Within HSE06@PBE, wurtzite CdSe is found to have a calculated E<sub>g</sub>^dir of 1.451 eV. In the lab, it shows a band gap of 1.7 eV (hexagonal). CuBa<sub>2</sub>O<sub>2</sub>Br (R-3m) was studied in DFT (LDA), where its calculated E<sub>g</sub>^dir equals 2.204 eV. Within DFT (LDA), cubic NaCs<sub>2</sub>SbCl<sub>6</sub> is found to have a calculated E<sub>g</sub>^dir of 3.089 eV. Within DFT (LDA), AlGaScN<sub>3</sub> (I4mm) (shear strain of +3% between the [110] and [001] directions) is found to have a calculated E<sub>g</sub>^dir of 0.673 eV.